First-principles data

| crystal | symmetry | functional | result |
|---|---|---|---|
| orthorhombic Bi2 In6 Ir1 | #38 | r2SCAN+rVV10 | states at the Fermi level per eV per atom of its element (Ir 5d) 0.51; states at the Fermi level per eV per atom of its element (In 5s) 0.13; states at the Fermi level per eV per atom of its element (In 5p) 0.27; states at the Fermi level per eV per atom of its element (Bi 6s) 0.073; states at the Fermi level per eV per atom of its element (Bi 6p) 0.38 |
| orthorhombic Au2 Ba5 O1 Pt1 | #36 | DFT (r2SCAN) | states at the Fermi level per eV per atom of its element (Ba 5d) 0.52; states at the Fermi level per eV per atom of its element (Pt 5d) 0.048; states at the Fermi level per eV per atom of its element (Au 5d) 0.020; states at the Fermi level per eV per atom of its element (O 2p) 0.048 |
| orthorhombic Ca2 Ge4 La1 | #71 | DFT (r2SCAN) | states at the Fermi level per eV per atom of its element (Ca 3d) 0.38; states at the Fermi level per eV per atom of its element (La 5d) 0.68; states at the Fermi level per eV per atom of its element (La 4f) 0.15; states at the Fermi level per eV per atom of its element (Ge 4s) 0.046; states at the Fermi level per eV per atom of its element (Ge 4p) 0.28 |
| orthorhombic Si5 Y6 | #72 | DFT (r2SCAN) | states at the Fermi level per eV per atom of its element (Y 4d) 0.52; states at the Fermi level per eV per atom of its element (Si 3p) 0.40 |
| monoclinic Bi3 La6 Sb1 Se2 | #12 | r2SCAN+rVV10 | states at the Fermi level per eV per atom of its element (Se 4p) 0.044 |
| V5Zn | Cmmm | DFT (r2SCAN) | states at the Fermi level per eV per atom of its element (V 3d) 1.25; states at the Fermi level per eV per atom of its element (Zn 3d) 0.017 |
| skutterudite FeSb3 | - | DFT (r2SCAN) | states at the Fermi level per eV per atom of its element (Fe 3d) 0.41; states at the Fermi level per eV per atom of its element (Sb 5s) 0.005; states at the Fermi level per eV per atom of its element (Sb 5p) 0.069 |
| Ti3Zn2In2 | Cmmm | DFT (r2SCAN) | states at the Fermi level per eV per atom of its element (Ti 3d) 0.90; states at the Fermi level per eV per atom of its element (Zn 3d) 0.016; states at the Fermi level per eV per atom of its element (In 5s) 0.008; states at the Fermi level per eV per atom of its element (In 5p) 0.12 |
| hexagonal Bi1 C2 Ge1 Sc4 | #187 | DFT (r2SCAN) | states at the Fermi level per eV per atom of its element (Sc 3d) 0.46; states at the Fermi level per eV per atom of its element (Ge 4s) 0.015; states at the Fermi level per eV per atom of its element (Ge 4p) 0.34; states at the Fermi level per eV per atom of its element (C 2p) 0.015; states at the Fermi level per eV per atom of its element (Bi 6s) 0.015; states at the Fermi level per eV per atom of its element (Bi 6p) 0.31 |
| tetragonal Au1 Pd8 | #139 | DFT (r2SCAN) | states at the Fermi level per eV per atom of its element (Pd 4d) 1.56; states at the Fermi level per eV per atom of its element (Au 5d) 0.56 |
| Sc2CrAgC | P4/mmm | DFT (r2SCAN) | states at the Fermi level per eV per atom of its element (Sc 3d) 0.45; states at the Fermi level per eV per atom of its element (Cr 3d) 0.39; states at the Fermi level per eV per atom of its element (Ag 4d) 0.052; states at the Fermi level per eV per atom of its element (C 2p) 0.082 |
| orthorhombic In5 La2 Rh3 | #36 | DFT (r2SCAN) | states at the Fermi level per eV per atom of its element (La 5d) 0.67; states at the Fermi level per eV per atom of its element (La 4f) 0.089; states at the Fermi level per eV per atom of its element (Rh 4d) 0.47; states at the Fermi level per eV per atom of its element (In 5s) 0.051; states at the Fermi level per eV per atom of its element (In 5p) 0.42 |
| Y5Rh4Pt | P4/mmm | DFT (r2SCAN) | states at the Fermi level per eV per atom of its element (Y 4d) 0.35; states at the Fermi level per eV per atom of its element (Rh 4d) 0.42; states at the Fermi level per eV per atom of its element (Pt 5d) 0.27 |
| tetragonal Ni1 O6 Ru1 Sr2 | #87 | r2SCAN+U | states at the Fermi level per eV per atom of its element (Sr 4d) 0.073; states at the Fermi level per eV per atom of its element (Ni 3d) 0.087; states at the Fermi level per eV per atom of its element (Ru 4d) 1.77; states at the Fermi level per eV per atom of its element (O 2p) 0.45 |
| tetragonal Ba2 Mg1 Pd3 Sb4 | #115 | r2SCAN+rVV10 | states at the Fermi level per eV per atom of its element (Ba 5d) 0.24; states at the Fermi level per eV per atom of its element (Pd 4d) 0.29; states at the Fermi level per eV per atom of its element (Sb 5s) 0.024; states at the Fermi level per eV per atom of its element (Sb 5p) 0.42 |
| La3Au4Al4 | Immm | DFT (r2SCAN) | states at the Fermi level per eV per atom of its element (La 5d) 0.99; states at the Fermi level per eV per atom of its element (La 4f) 0.11; states at the Fermi level per eV per atom of its element (Au 5d) 0.096; states at the Fermi level per eV per atom of its element (Al 3p) 0.61 |
| orthorhombic Ca1 Ga5 Pd2 | #71 | DFT (r2SCAN) | states at the Fermi level per eV per atom of its element (Ca 3d) 0.20; states at the Fermi level per eV per atom of its element (Pd 4d) 0.16; states at the Fermi level per eV per atom of its element (Ga 4s) 0.046; states at the Fermi level per eV per atom of its element (Ga 4p) 0.24 |
| LaRh2AsP | P4/nmm | DFT (r2SCAN) | states at the Fermi level per eV per atom of its element (La 5d) 0.55; states at the Fermi level per eV per atom of its element (La 4f) 0.11; states at the Fermi level per eV per atom of its element (Rh 4d) 0.59; states at the Fermi level per eV per atom of its element (As 4s) 0.064; states at the Fermi level per eV per atom of its element (As 4p) 0.25; states at the Fermi level per eV per atom of its element (P 3p) 0.44 |
| Cr3Ga | Fm-3m | DFT (r2SCAN) | states at the Fermi level per eV per atom of its element (Cr 3d) 0.16; states at the Fermi level per eV per atom of its element (Ga 4s) 0.030; states at the Fermi level per eV per atom of its element (Ga 4p) 0.049 |
| orthorhombic B4 Ca2 Ir2 Rh3 | #69 | DFT (r2SCAN) | states at the Fermi level per eV per atom of its element (Ca 3d) 0.18; states at the Fermi level per eV per atom of its element (Rh 4d) 0.27; states at the Fermi level per eV per atom of its element (Ir 5d) 0.44; states at the Fermi level per eV per atom of its element (B 2p) 0.37 |
| Sm3Tl5 | Cmcm | DFT (r2SCAN) | states at the Fermi level per eV per atom of its element (Sm 5d) 0.75; states at the Fermi level per eV per atom of its element (Tl 6s) 0.030; states at the Fermi level per eV per atom of its element (Tl 6p) 0.29 |
| monoclinic Ag3 Au1 La6 | #11 | DFT (r2SCAN) | states at the Fermi level per eV per atom of its element (La 5d) 1.04; states at the Fermi level per eV per atom of its element (La 4f) 0.12; states at the Fermi level per eV per atom of its element (Ag 4d) 0.060; states at the Fermi level per eV per atom of its element (Au 5d) 0.072 |
| monoclinic Au10 Mg1 | #12 | DFT (r2SCAN) | states at the Fermi level per eV per atom of its element (Au 5d) 0.077 |
| orthorhombic Ti6 W1 Zn5 | #65 | DFT (r2SCAN) | states at the Fermi level per eV per atom of its element (Ti 3d) 1.15; states at the Fermi level per eV per atom of its element (W 5d) 0.23; states at the Fermi level per eV per atom of its element (Zn 3d) 0.019 |
| VCoNiAl | F-43m | DFT (r2SCAN) | states at the Fermi level per eV per atom of its element (V 3d) 2.45; states at the Fermi level per eV per atom of its element (Co 3d) 0.34; states at the Fermi level per eV per atom of its element (Ni 3d) 0.23; states at the Fermi level per eV per atom of its element (Al 3p) 0.10 |
| monoclinic La4 Pd2 Ru1 | #12 | DFT (r2SCAN) | states at the Fermi level per eV per atom of its element (La 5d) 0.74; states at the Fermi level per eV per atom of its element (La 4f) 0.070; states at the Fermi level per eV per atom of its element (Ru 4d) 0.20; states at the Fermi level per eV per atom of its element (Pd 4d) 0.085 |
| tetragonal Ca1 Ga1 La2 O1 | #123 | DFT (r2SCAN) | states at the Fermi level per eV per atom of its element (Ca 3d) 0.41; states at the Fermi level per eV per atom of its element (La 5d) 0.78; states at the Fermi level per eV per atom of its element (La 4f) 0.085; states at the Fermi level per eV per atom of its element (Ga 4s) 0.002; states at the Fermi level per eV per atom of its element (Ga 4p) 0.084; states at the Fermi level per eV per atom of its element (O 2p) 0.027 |
| orthorhombic Cl1 La4 P3 | #65 | r2SCAN+rVV10 | states at the Fermi level per eV per atom of its element (La 5d) 0.56; states at the Fermi level per eV per atom of its element (La 4f) 0.080; states at the Fermi level per eV per atom of its element (P 3p) 0.071; states at the Fermi level per eV per atom of its element (Cl 3p) 0.037 |
| monoclinic Ba2 Ga1 Zn2 | #12 | DFT (r2SCAN) | states at the Fermi level per eV per atom of its element (Ba 5d) 0.94; states at the Fermi level per eV per atom of its element (Zn 3d) 0.010; states at the Fermi level per eV per atom of its element (Ga 4s) 0.043; states at the Fermi level per eV per atom of its element (Ga 4p) 0.98 |
| hexagonal Rh6 Si1 Sn3 Sr1 | #187 | DFT (r2SCAN) | states at the Fermi level per eV per atom of its element (Sr 4d) 0.24; states at the Fermi level per eV per atom of its element (Rh 4d) 0.75; states at the Fermi level per eV per atom of its element (Sn 5s) 0.031; states at the Fermi level per eV per atom of its element (Sn 5p) 0.19; states at the Fermi level per eV per atom of its element (Si 3p) 0.12 |
| HfV14W | Cmmm | DFT (r2SCAN) | states at the Fermi level per eV per atom of its element (Hf 5d) 0.76; states at the Fermi level per eV per atom of its element (V 3d) 1.15; states at the Fermi level per eV per atom of its element (W 5d) 0.60 |
| tetragonal Al4 Hf1 Rh5 | #123 | DFT (r2SCAN) | states at the Fermi level per eV per atom of its element (Hf 5d) 0.60; states at the Fermi level per eV per atom of its element (Rh 4d) 0.23; states at the Fermi level per eV per atom of its element (Al 3p) 0.097 |